Simulation summary

When SrCaZnSi3 (Fmmm, orthorhombic) is calculated with r2SCAN, the resistivity times mean free path along worst axis is 45.1 ×10⁻¹⁶ Ω m².

When Cs3Hg2CdCl9 (P-3m1) is calculated with r2SCAN+rVV10, the mean electron mass is 0.20 electron masses.

We ran HSE06 + spin-orbit coupling on negative charge carriers (e⁻) in RbBe2P3O10 (C2/c, monoclinic) and found that its highest power factor over relaxation time (300 K) is 3.1 ×10¹⁰ W/(m K² s), its highest power factor over relaxation time (600 K) is 8.5 ×10¹⁰ W/(m K² s) and its highest power factor over relaxation time (900 K) is 16 ×10¹⁰ W/(m K² s).

When Sc3MnNi2 (P4/mmm, tetragonal) is calculated with MACE-MPA-0 (machine-learned potential), the energy of formation is -0.31 eV per atom.

We ran HSE06 on IrBiS (P213) and found that its volume is 19.3 Å³ per atom.

When BaCu2Ge (Pmmn, orthorhombic) is calculated with r2SCAN, the states at the Fermi level is 0.25 per eV per atom.

When Ta4MoSe10 (Cm, monoclinic) is calculated with r2SCAN+rVV10, the elastic constant (C11) is 73.1 GPa, the elastic constant (C12) is 33.0 GPa, the elastic constant (C13) is 48.3 GPa, the elastic constant (C22) is 175 GPa, the elastic constant (C23) is 24.0 GPa and the elastic constant (C33) is 72.3 GPa.

When Sc6ZnGa5 (Cmmm, orthorhombic) is calculated with r2SCAN, the states at the Fermi level per eV per atom of its element (Sc 3d) is 0.63, the states at the Fermi level per eV per atom of its element (Zn 3d) is 0.010, the states at the Fermi level per eV per atom of its element (Ga 4s) is 0.024 and the states at the Fermi level per eV per atom of its element (Ga 4p) is 0.11.

When LaCrO4 (P21/c) is calculated with r2SCAN+U, the field gradient Vzz (La) is 11.6 ×10²¹ V/m², the field gradient's asymmetry (La) is 0.48, the quadrupole coupling size (La) is 57.7 MHz, the highest NQR line (La) is 12.1 MHz, the field gradient Vzz (Cr) is -6.13 ×10²¹ V/m² and the field gradient's asymmetry (Cr) is 0.77.

When wurtzite indium monophosphide is calculated with r2SCAN + spin-orbit coupling, the undoped conductivity over relaxation time (a, 600 K) is 5.4e-05 ×10¹⁸ per Ω m s, the undoped conductivity over relaxation time (a, 900 K) is 0.0040 ×10¹⁸ per Ω m s, the undoped conductivity over relaxation time (c, 600 K) is 6.1e-05 ×10¹⁸ per Ω m s and the undoped conductivity over relaxation time (c, 900 K) is 0.0047 ×10¹⁸ per Ω m s.

We ran LDA on As incorporated on the S sublattice (As(S)) in ordered BeS0.5Se0.5 (P-4m2, tetragonal) (25% As doping) (remark: doubtful) and found that its net spin moment of the cell is 0.138 μB and its largest spin moment on one atom is 0.041 μB.

When elemental ruthenium (P6_3/mmc, hexagonal) is calculated with r2SCAN, the rms displacement along one axis at 298 K (Ru) is 0.055 Å.

We ran r2SCAN on a substitutionally disordered alloy of Pd2Si0.476As0.524 (P-62m, hexagonal) and found that its mean nearest neighbour distances (Pd–Si) is 2.55 Å and its mean nearest neighbour distances (Pd–As) is 2.63 Å.

When Cs4BaV6O18 (R3c, rhombohedral) is calculated with r2SCAN+U, the net moment is 0.00 μB per atom.

We ran HSE06 on AgCuAsO4 (I-4, tetragonal) and found that its sizes of the largest moments within atomic spheres (Cu) is 0.76 μB.

We ran r2SCANh on SrAgAsS4 (I-4) and found that its calculated smallest direct gap is 2.891 eV.

When Cu3AuS2 (R32) (+4.5% uniaxial strain along [0001], other dimensions held) is calculated with LMBJ, the calculated band gap is 1.58 eV.

We ran dielectric-dependent PBE0 on the interface between a-Al0.6Ge0.4O1.7 and Si (remark: a learned potential made the glass; this method failed its lab check) and found that its calculated insulator gap is 6.772 eV.

When LiCr2Se4 (P2/m, monoclinic) is calculated with r2SCAN, the energy of formation is -0.92 eV per atom.

We ran r2SCAN + spin-orbit coupling on negative charge carriers (e⁻) in glycine sodium nitrate (Cc, monoclinic) (remark: The electrons are so heavy that they may hop rather than move in bands, which the calculation assumes) and found that its highest power factor over relaxation time (300 K) is 7.0 ×10¹⁰ W/(m K² s), its highest power factor over relaxation time (600 K) is 8.8 ×10¹⁰ W/(m K² s) and its highest power factor over relaxation time (900 K) is 7.7 ×10¹⁰ W/(m K² s).

When Hf3ZnC2 (P6_3/mmc, hexagonal) is calculated with r2SCAN, the width of hyperbolic range is 0.00 eV and the mean interband ε2 from 800 to 2500 nm is 33.

When TiNb2Ir (Ama2) is calculated with r2SCAN (remark: metallic, and in good metals electrons carry most of the heat), the bulk over shear modulus is 2.32, the longitudinal sound speed is 5.66 km/s, the transverse sound speed is 2.96 km/s, the mean sound speed is 3.31 km/s, the Debye temperature is 387 K and the minimum lattice thermal conductivity is 0.99 W/(m K).

When arsenous iodide (R-3, rhombohedral) is calculated with r2SCAN+rVV10, the rms displacement along one axis at 298 K (As) is 0.159 Å and the rms displacement along one axis at 298 K (I) is 0.162 Å.

We ran r2SCAN + spin-orbit coupling on hole carriers in K4CaU3O12 (Im-3m, cubic) and found that its Seebeck coefficient at 900 K (doping 1e+18 per cm³) is 749 μV/K, its Seebeck coefficient at 900 K (doping 1e+19 per cm³) is 551 μV/K, its Seebeck coefficient at 900 K (doping 1e+20 per cm³) is 353 μV/K and its Seebeck coefficient at 900 K (doping 1e+21 per cm³) is 159 μV/K.

We ran r2SCAN + spin-orbit coupling on electrons in β-SrCN2 (R-3m) and found that its Seebeck coefficient at 600 K (doping 1e+18 per cm³) is -515 μV/K, its Seebeck coefficient at 600 K (doping 1e+19 per cm³) is -319 μV/K and its Seebeck coefficient at 600 K (doping 1e+20 per cm³) is -140 μV/K.

When stannite CuZn2GaSe4 (I-42m, tetragonal) is calculated with strained cells' stresses (r2SCAN), the longitudinal modulus, as AMSET was given it is 110 GPa.

When BaAg2Au (R3m, rhombohedral) is calculated with r2SCAN, the shear modulus is 19.6 GPa, the Young's modulus is 51.8 GPa, the Poisson ratio is 0.32, the density is 8.50 g/cm³, the hydrostatic bulk modulus is 47.0 GPa and the universal anisotropy index is 1.1.

When YMg5Pt2 (Immm, orthorhombic) is calculated with r2SCAN, the states at the Fermi level is 0.45 per eV per atom.

We ran r2SCAN on CaMgAgAu (F-43m, cubic) (remark: metallic, and in good metals electrons carry most of the heat) and found that its bulk over shear modulus is 4.27, its longitudinal sound speed is 3.30 km/s, its transverse sound speed is 1.39 km/s, its mean sound speed is 1.58 km/s, its Debye temperature is 170 K and its minimum lattice thermal conductivity is 0.44 W/(m K).

We ran r2SCAN + spin-orbit coupling on CrMnCoGa (Imm2, orthorhombic) and found that its orbital moments (spins along b, Co) is 0.044 μB and its orbital moments (spins along a, Co) is 0.050 μB.

We ran PBEsol on CoWAs2 (P6_3/mmc, hexagonal) and found that its elastic constant C33 is 357.6 GPa, its elastic constant C44 is 155.1 GPa, its Poisson's ratio (Hill average) is 0.276, its longitudinal speed of sound in a polycrystal is 5.541 km/s, its transverse speed of sound in a polycrystal is 3.080 km/s and its elastic Debye temperature is 418.1 K.

We ran r2SCAN on Pd3Te2 (R32, rhombohedral) and found that its resistivity at 300 K is 18.0 μΩ cm.